According to HSE06 + SOC, free carriers (electrons) in MoZnO4 in C2/c has a thermoelectric power at 900 K and a carrier density of 1e+18 cm⁻³ of -776 μV/K, a thermoelectric power at 900 K and a carrier density of 1e+19 cm⁻³ of -578 μV/K, a thermoelectric power at 900 K and a carrier density of 1e+20 cm⁻³ of -380 μV/K and a thermoelectric power at 900 K and a carrier density of 1e+21 cm⁻³ of -186 μV/K.

According to r2SCAN, RuTiSr3O7 in I4mm has a shear modulus G of 89.0 GPa, a Young's modulus of 225 GPa, a Poisson ratio of 0.26, a volumetric mass density of 5.58 g/cc, a bulk modulus of elasticity of 158 GPa and a universal anisotropy index A^U of 0.18.

At the r2SCAN level, SnPt2Pd6 in C2/m shows an imaginary part of the dielectric constant due to interband transitions at 3 eV of 11 and an imaginary part of the dielectric constant due to interband transitions at 5 eV of 5.3.

According to r2SCAN, AuY2Si2 in P4/mbm has a worst-axis resistivity scaling figure of merit ρ0 × λ of 19.4 ×10⁻¹⁶ Ω m².

According to r2SCAN with HSE06 band edges, a nitrogen vacancy in alpha-Ge3N4 (site 6c at 0.0 0.68 0.04) (remark: further charges may be stable) has a number of unpaired electrons in the +1 charge state of 0.00, a number of unpaired electrons in the 0 charge state of 1, a number of unpaired electrons in the -1 charge state of 0.00 and a number of unpaired electrons in the -2 charge state of 1.

At the PBEsol level, AlYTe3 in P21/m shows an E_f of -0.84 eV per atom.

According to r2SCAN+rVV10, Pm-3m TaIr3(110) on Cmcm Sr3Sn2O7(100) (remark: this method failed a lab check: work of separation) has a work of separation of 1.67 J/m².

At the PBEsol level, Sc3N2 in R-3m shows a mean density of states in a window of roughly ±0.2 eV centred on EF of 0.594 states/eV per atom, an elastic stiffness coefficient c11 of 292.6 GPa, an elastic stiffness coefficient c12 of 74.38 GPa, an elastic stiffness coefficient c13 of 39.79 GPa, an elastic stiffness coefficient c33 of 242.4 GPa and an elastic stiffness coefficient c44 of -11.76 GPa.

According to r2SCAN+U, BaV3O8 in P-1 (at 600 K) has a 3rd-order/2nd-order force ratio in percent for thermal displacements with classical statistics of 22, a four-phonon share of heat-carrying phonon scattering in per cent of 13 and a tunnelling contribution as a percentage of thermal conductivity of 36.

According to PBE0, a pair made of substitutional scandium on the zirconium site and interstitial hydrogen in monoclinic ZrO2 in P21/c has a complex binding energy for (Sc_Zr–H_i)[+] from Sc_Zr[0] + H_i[+] (energy released on pairing) of 0.25 eV, a complex binding energy for (Sc_Zr–H_i)[0] from Sc_Zr[−] + H_i[+] (energy released on pairing) of 0.44 eV and a complex binding energy for (Sc_Zr–H_i)[2−] from Sc_Zr[−] + H_i[−] (energy released on pairing) of -0.09 eV.

According to r2SCAN, MgGaAl4 in Cmmm has a small-sphere absorption in water over the 400–700 nm range of 3.2 μm²/μm³ and a small-sphere absorption in water over the 700–1350 nm range of 1.3 μm²/μm³.

At the r2SCAN with HSE06 band edges level, F on S's site in AgAlP2S6 in Fdd2 (site 16b at 0.03 0.27 0.66) shows a (+/−) thermodynamic transition level above the valence band edge of 1.36 eV and a (+/−) thermodynamic transition level below the conduction band edge of 1.80 eV.

According to PET-OMat-S+D3(BJ) (machine-learned potential), Al5In2P4Sb3 in Cm has an E_f of -0.24 eV per atom.

According to r2SCAN+U+rVV10 shifted to the HSE06 gap, Al2MnBr2Cl6 in C2/m has a RI at 589 nm (along b) of 1.69, an index of refraction for a-polarized light (589 nm) of 1.74 and a refractive index along c* at a wavelength of 589 nm of 1.77.

At the r2SCAN level, the (213) surface of LiSc4Pt3 in I4/mmm shows an E_surf of 1.46 J/m².

At the r2SCAN level, PtNiCa2P2 in Pmc21 shows a lightness (L*) of 74, a CIELAB a* of -2, a yellowness (b*) of 6 and a chroma C* of 6.

At the r2SCAN level, HfAg2O3 in C2/m shows a volumetric mass density of 8.16 g/cc, an E_compound − E_competing phases of 44 meV atom⁻¹ and an E_coh of 5.37 eV per atom.

According to PBE0, Na3Sr2TaO6 in Fddd has a static k value of 14.1.

According to r2SCAN+rVV10, Bi4Te3Se3 in Cm (at 300 K) has a median group velocity of heat-carrying phonons along the direction of lowest thermal conductivity of 0.81 km s⁻¹ and a median lifetime of the phonons responsible for heat conduction along the hardest heat-flow direction of 71 ps.

According to HSE06 + SOC, free carriers (electrons) in Zn(HSeO3)2·2H2O in P21/c has a (PF/τ)_max (300 K) of 8.6 ×10¹⁰ W/(m K² s), a (PF/τ)_max (600 K) of 20 ×10¹⁰ W/(m K² s) and a (PF/τ)_max (900 K) of 25 ×10¹⁰ W/(m K² s).

Experiment gives Ga2MgO4 (spinel, Fd-3m) a density of 5.317 g/cm³ (single crystal, X-ray density). At the r2SCAN level, inverse spinel Ga2MgO4 in P4122 shows a volumetric mass density of 5.34 g/cc, an E_compound − E_competing phases of -54 meV atom⁻¹ and an E_coh of 5.05 eV per atom.

According to HSE06 + SOC, AlAs0.4375Sb0.5625/GaAs0.625Sb0.375 on InP(001) has an electron barrier from AlAs0.4375Sb0.5625 into GaAs0.625Sb0.375 of -0.484 eV, a hole barrier from AlAs0.4375Sb0.5625 into GaAs0.625Sb0.375 of -0.358 eV, a calculated bandgap of AlAs0.4375Sb0.5625 of 1.480 eV and a calculated bandgap of GaAs0.625Sb0.375 of 0.637 eV.

At the r2SCAN level, the (110) surface of YMgCu4 in F-43m (ending in half a plane of Cu over YMgCu2) shows a work function Φ of 4.07 eV.

At the HSE06 level, a thin (010)-oriented layer of Rh2Ti (about 12 Å thick, with Mn for the outermost Ti) shows a work function Φ of 4.81 eV.

According to r2SCAN, SnNiFeMn in F-43m has a Fermi-level DOS projected onto Mn 3d orbitals (per eV per Mn atom) of 0.36, a Fermi-level DOS projected onto Fe 3d orbitals (per eV per Fe atom) of 0.74, a Fermi-level DOS projected onto Ni 3d orbitals (per eV per Ni atom) of 0.24, a Fermi-level DOS projected onto Sn 5s orbitals (per eV per Sn atom) of 0.025 and a Fermi-level DOS projected onto Sn 5p orbitals (per eV per Sn atom) of 0.20.

At the HSE06 level, substitutional fluorine on the selenium site in 2H-MoSe2 shows a zero-phonon line for electron capture in charge state +1 of 0.81 eV, a dFC (electron capture, initial charge state +1) of 0.34 eV, an average phonon energy for electron capture in charge state +1 of 16 meV, a Huang–Rhys factor S (lower bound, electron capture, q = +1) of 21.6, a classical NMP barrier (e⁻ capture, initial charge state +1) of 0.16 eV and a PL peak position for radiative electron capture by the +1 charge state of 0.47 eV.

According to r2SCAN+rVV10, Zn substituting for Pt (next to 6 Y) in Y6Pt13Ga4 in Im-3m (1 in 26) has a mean density of states in a window of roughly ±0.4 eV centred on EF of 0.388 states/eV per atom.

According to r2SCAN+rVV10 with HSE06 band edges, substitutional phosphorus on the sulfur site in PtS2 in R-3m has a zero-phonon line for electron capture in charge state 0 of 1.05 eV, a dFC (electron capture, initial charge state 0) of 0.18 eV, an average phonon energy for electron capture in charge state 0 of 36 meV, a Huang–Rhys factor S (lower bound, electron capture, q = 0) of 5.2, a classical NMP barrier (e⁻ capture, initial charge state 0) of 1.02 eV and a PL peak position for radiative electron capture by the 0 charge state of 0.86 eV.

At the r2SCAN level, Be2Ge2As3P in C2 shows a Be–P nearest-neighbor distance of 2.18 Å, a Be–As nearest-neighbor distance of 2.25 Å and a Ge–P nearest-neighbor distance of 2.35 Å.

At the r2SCAN level, Sc3LaSe6 in P21/m shows a volumetric mass density of 5.12 g/cc, an E_compound − E_competing phases of 36 meV atom⁻¹ and an E_coh of 5.16 eV per atom.

According to r2SCAN, VFeNi2 in P4/mmm has a small-sphere absorption in water over the 400–700 nm range of 8.5 μm²/μm³ and a small-sphere absorption in water over the 700–1350 nm range of 2.5 μm²/μm³.

At the r2SCAN+rVV10 level, the Sc4GeTe4(001) surface in C2/m shows an E_surf of 0.43 J/m².